## Ca6PtCd3 (space group Immm)
r2SCAN meta-GGA results
D<sub>calc</sub>: 4.30 g/cm³
energy relative to the most stable decomposition products: 46 meV/atom
atomisation energy per atom: 2.58 eV per atom
electronic density of states at the Fermi level N(E<sub>F</sub>): 0.58 per eV per atom